Simulation summary

r²SCAN predicts that Sr6RhGa2 in P-62m has a hull distance of 85 meV per atom, a cohesive energy per atom of 2.69 eV per atom, a density of states at the Fermi level of 0.44 per eV per atom, a bare Sommerfeld coefficient of 9.36 mJ/(mol K²) and a crystal density of 4.15 g/cc.
r²SCAN+rVV10 predicts that amorphous In71Sn29 oxide (remark: a learned potential made the glass) has a vibrational entropy (300 K) of 2.59 k_B per atom and a vibrational zero-point energy of 62.8 meV per atom.
r²SCAN+rVV10 predicts that a-Al0.64Sr0.22Hf0.07Si0.07O1.46 (remark: a learned potential made the glass) has a vibrational entropy (300 K) of 2.03 k_B per atom and a vibrational zero-point energy of 82.4 meV per atom.
r²SCAN gives Ga4PtSc5 in P4/mmm a hull distance of 47 meV per atom, a cohesive energy per atom of 4.50 eV per atom, a density of states at the Fermi level of 0.36 per eV per atom, a bare Sommerfeld coefficient of 8.4 mJ/(mol K²), a crystal density of 6.29 g/cc and a formation energy with SOC of -0.773 eV per atom.